First-principles data

We ran PBEsol on HSE06 bands+SOC on BeZnS2 (No. 26) and found that its one-third of the trace of the electron mobility tensor at 300 K is 136.2 cm2/V·s and its one-third of the trace of the hole mobility tensor at 300 K is 70.12 cm2/V·s.